DFT results

Q: What does r2SCAN+rVV10 give for MgIn₂Se₂S₂ (R3̄m, rhombohedral)?
A: The hole eff. mass (ab plane) is 1.9 m₀ and the hole eff. mass (c direction) is 26 m₀.

Q: What does DFT-r2SCAN give for Ba₄ZrO₆ (101̄1) (R3̄c, rhombohedral) (terminated by O over Zr, from the bulk band edges)?
A: The surface EA is 1.55 eV.

Task: estimate the r2SCAN+rVV10 result for ScGaTe₃ (Pnma, orthorhombic).
Answer: elastic modulus c11 40.0 GPa, elastic modulus c12 16.0 GPa, elastic modulus c13 19.6 GPa, elastic modulus c22 75.3 GPa, elastic modulus c23 10.3 GPa and elastic modulus c33 39.8 GPa

Task: estimate the DFT-HSE06 result for Hg8Cd7PdO16 (P-1).
Answer: density 8.68 g cm⁻³ and E_compound − E_competing phases 27 meV atom⁻¹

Task: estimate the DFT-r2SCAN result for Sc₃Sb₂Te (P6₃/mmc, hexagonal).
Answer: ħω_max 30 meV

Q: What does PBEsol+DMFT at 600 K give for FeO (iron(II) oxide) (C2/c, monoclinic)?
A: The share of the density of states projected onto magnetic ions at the poorer gap edge in dynamical mean-field theory (0 if there is no gap or a wide band sets it) is 0.00 %.

Q: What does DFT-HSE06 give for Ga2GeO5 (Pnma)?
A: The computed Eg^dir is 4.43 eV and the computed Eg^SOC is 4.42 eV.

Task: estimate the DFT-r2SCAN result for Li₂Si₂O₅ (lithium disilicate) (Ccc2, orthorhombic) (600 K).
Answer: cubic-to-harmonic force ratio in percent at classical thermal displacements 20, four-phonon percentage of the total scattering rate of heat-carrying phonons 24 and coherence contribution to lattice thermal conductivity in percent 23

Q: What does DFT-r2SCAN give for CaCoZn (Cm)?
A: The n(Co 3d) per atom summed over filled states is 8.0, the occupied Co 3d band center relative to the Fermi level is -2.15 eV, the n(Zn 3d) per atom summed over filled states is 10 and the occupied Zn 3d band center relative to the Fermi level is -7.34 eV.

Task: estimate the DFT-r2SCAN result for Np3AmO8 (R-3m).
Answer: computed energy gap Eg in the insulating spin channel 3.73 eV

Q: What does r2SCAN with HSE06 band edges give for the Pr_Sr defect in Sr₂Zn₂O₂SeS (P3m1, trigonal) (Wyckoff site 1a, (x, y, z) = (0, 0, 0), atomic chemical potentials minimizing the defect formation energy)?
A: The formation energy (EF = Eg/2) is -0.16 eV.

Task: estimate the r2SCAN+rVV10 result for C₃₀H₂₆Co₃O₁₆ (P1̄, triclinic).
Answer: TMF 98 K, Curie-Weiss temperature θCW -54 K and energy width of the spin-wave spectrum 23 meV

Task: estimate the DFT-r2SCAN result for Ba₈RhPd₂Pt (Cmmm, orthorhombic).
Answer: average Bader charge of Ba 0.90 e, average Bader charge of Rh -1.96 e, average Bader charge of Pd -1.71 e and average Bader charge of Pt -1.84 e

Task: estimate the DFT (LDA) result for Ti₃C₂N (010) (Immm, orthorhombic) (10.6 Å thin film).
Answer: work function Φ 4.11 eV

Task: estimate the r2SCAN+rVV10 result for C₇H₉BrCuN (100) (C2/c, monoclinic) (terminated by Cu over H).
Answer: half the trace of the surface stress tensor (tensile positive) 0.0 N/m

Q: What does PET-MAD-S 1.6 (machine-learned potential) give for BaGa3Si (I4mm) (remark: without LO-TO splitting)?
A: The maximum zone-center phonon frequency (no LO-TO splitting) is 277 cm^-1.

Task: estimate the r2SCAN+U result for MgTi₃O₄ (C2/m, monoclinic).
Answer: largest atomic magnetic moment 0.77 Bohr magnetons and saturation magnetisation μ_0M_s 0.00 T

Task: estimate the DFT-r2SCAN result for La₅Ru₃Ga₂ (I2₁3, cubic).
Answer: La 5d partial density of states at the Fermi level per eV per La atom 0.55, La 4f partial density of states at the Fermi level per eV per La atom 0.081, Ru 4d partial density of states at the Fermi level per eV per Ru atom 0.47, Ga 4s partial density of states at the Fermi level per eV per Ga atom 0.050 and Ga 4p partial density of states at the Fermi level per eV per Ga atom 0.68

Task: estimate the DFT-r2SCAN result for BaRhPdAl₅ (Imm2, orthorhombic).
Answer: average Bader charge of Ba 1.18 e, average Bader charge of Rh -3.92 e, average Bader charge of Pd -3.39 e and average Bader charge of Al 1.23 e

Q: What does DFT-HSE06 give for Ba₂YVO₆ (Fm3̄m, cubic)?
A: The computed Eg^dir is 2.89 eV and the computed Eg^SOC is 2.83 eV.

Q: What does DFT-HSE06 give for Nb on W's site next to a vacancy of W in 2H-WSe2 (P63/mmc) (remark: another spin is within 0.1 eV)?
A: The net spin moment at charge 0 is 3 Bohr magnetons, the net spin moment at charge -1 is 2 Bohr magnetons, the net spin moment at charge -2 is 1 Bohr magnetons and the net spin moment at charge -3 is 0 Bohr magnetons.

Q: What does DFT-r2SCAN give for YPdCuGe2 (I-4m2)?
A: The modulus of rigidity (G) is 48.8 GPa, the E-modulus is 129 GPa, the ν is 0.32, the density is 7.69 g cm⁻³, the bulk modulus B is 117 GPa and the A^U is 0.21.

Q: What does DFT-r2SCAN give for BaCu₃S₃ (Pm3̄n, cubic)?
A: The E_form is -0.91 eV/atom.

Q: What does DFT-r2SCAN give for Fe2Co3Ge (P-3m1) (remark: metallic, and in good metals electrons carry most of the heat)?
A: The B/G ratio is 1.85, the vl is 6.30 km s⁻¹, the speed of sound (transverse waves) is 3.53 km s⁻¹, the average speed of sound is 3.93 km s⁻¹, the θD is 517 K and the κL,min is 1.5 W m-1 K-1.

Task: estimate the DFT-r2SCAN result for MgPd₁₄Sb (P4/mmm, tetragonal).
Answer: E_form -0.24 eV/atom

Task: estimate the r2SCAN+U result for Ni2PdTiO6 (R3).
Answer: modulus of rigidity (G) 92.0 GPa, E-modulus 241 GPa, ν 0.31, density 6.01 g cm⁻³, bulk modulus B 210 GPa and A^U 0.18

Q: What does r2SCAN+rVV10 with HSE06 band edges give for SrGa₂Te₄ (010) (Cccm) on top of WSe₂ (0001) (P6₃/mmc)?
A: The valence band offset (SrGa₂Te₄ relative to WSe₂) is 1.00 eV and the conduction band offset (SrGa₂Te₄ relative to WSe₂) is 0.432 eV.

Task: estimate the DFT-r2SCAN result for NaTl2IrF6 (Fm-3m).
Answer: Vzz(Na) 0.00 ×10²¹ V/m², Vzz(Tl) 0.00 ×10²¹ V/m², Vzz(Ir) 0.00 ×10²¹ V/m², Vzz(F) 14.1 ×10²¹ V/m² and fluorine electric field gradient (EFG) asymmetry parameter 0.00

Q: What does DFT-r2SCAN give for Rb₃Tl₃GeO₈ (R3̄m, rhombohedral)?
A: The electron density-of-states effective mass is 0.33 m₀, the effective density of states in the conduction band at 300 K is 4.7e+18 per cm³, the energy of the next conduction band above the lowest one is 2.22 eV, the effective hole mass is 2.0 m₀, the density of states effective mass of holes is 2.4 m₀ and the Nv at 300 K is 9.3e+19 per cm³.

Task: estimate the DFT-HSE06 result for TiTa₂Al₄ (I4/mmm, tetragonal).
Answer: elastic constant C44 94.22 GPa, Hill-averaged Poisson ratio 0.225, polycrystalline longitudinal sound velocity 6.074 km s⁻¹, speed of sound (shear waves, polycrystal) 3.617 km s⁻¹ and Debye temperature derived from elastic moduli 464.2 K

Task: estimate the r2SCAN with HSE06 band edges result for HfNi₂Ga deposited on ZnTe (001) (remark: this method failed its lab check).
Answer: n-type barrier height 0.93 eV and p-type barrier height 1.03 eV

Task: estimate the DFT-PBEsol result for CaAg2Ga4 (I4/mmm).
Answer: DOS near EF (about ±0.2 eV) 0.464 states/eV per atom